We ran r²SCAN+rVV10 on Li3AgGe in R3m and found that its magnetic moment per formula unit is 0.00 μB.
When RhZn3As3 in R-3 is calculated with r²SCAN+rVV10, the magnetic moment per formula unit is 0.00 μB.
We ran vdW-DF2 on RbFeF6 in R-3m (remark: another spin order may be lower) and found that its magnetic moment per formula unit is 3.00 μB.
When O'3-NaNiO2 in C2/m is calculated with PBE+D3 (remark: in its own antiferromagnetic order), the magnetic moment per formula unit is 0.00 μB.
When Sm4MgRh in F-43m is calculated with DFT-r2SCAN (remark: 4f moments left out), the magnetic moment per formula unit is 0.00 μB.
When PbRuO3 in Pm-3m is calculated with DFT-PBEsol (remark: another spin order may be lower), the magnetic moment per formula unit is 1.20 μB.
When Sc11Mg9Co4 in Cmmm is calculated with DFT-r2SCAN, the magnetic moment per formula unit is 0.13 μB.
We ran HSEsol on RbSnP in P6_3mc and found that its magnetic moment per formula unit is 0.00 μB.
We ran DFT-r2SCAN on LiSi2BN4 in Pmc2_1 and found that its magnetic moment per formula unit is 0.00 μB.
When SrPtP2 in Cmcm is calculated with DFT-r2SCAN, the magnetic moment per formula unit is 0.00 μB.
We ran r²SCAN+rVV10 on Na3C4S in P3m1 and found that its magnetic moment per formula unit is 0.00 μB.
We ran PBE+D3 on Cu12Sb4S13 tetrahedrite and found that its magnetic moment per formula unit is 0.00 μB.
We ran r²SCAN+U on Na2MnCr2O6 in Cmcm (remark: the magnetic order is undecided) and found that its magnetic moment per formula unit is 0.00 μB.
When RbNaAl2Te4 in P4/mcc is calculated with HSEsol, the magnetic moment per formula unit is 0.00 μB.
We ran DFT-HSE06 on MnCr2WO8 in Cmmm (remark: other calculations of this phase find no net moment) and found that its magnetic moment per formula unit is 9.0 μB.
We ran DFT-PBEsol on HfCoPt2 in P4/mmm (remark: doubtful: it relaxed to a cell whose proportions differ from the given one's by over 8%; other calculations of this phase find no net moment) and found that its magnetic moment per formula unit is 0.82 μB.
We ran DFT-r2SCAN on BaSr3Ir2O9 in P-3m1 (remark: another spin order may be lower) and found that its magnetic moment per formula unit is 4.00 μB.
When LaPtN in I4/mmm is calculated with r²SCAN+rVV10, the magnetic moment per formula unit is 0.00 μB.
We ran revTPSS on AsPV2O8 in Amm2 (remark: another spin order may be lower) and found that its magnetic moment per formula unit is 4.00 μB.
When Sr2YH7 in Immm is calculated with rev-vdW-DF2, the magnetic moment per formula unit is 0.00 μB.
We ran DFT-r2SCAN on Sr3MgAl8 in P4/mmm and found that its magnetic moment per formula unit is 0.00 μB.
We ran PBEsol+SOC on CrMn2Ni in Fm-3m (remark: doubtful; another spin order may be lower) and found that its magnetic moment per formula unit is 4.09 μB.
We ran DFT-HSE06 on LaCuMnGe2 in I-4m2 and found that its magnetic moment per formula unit is 4.27 μB.
We ran DFT (LDA) on CuF2 in P4_2/mnm and found that its magnetic moment per formula unit is 0.00 μB.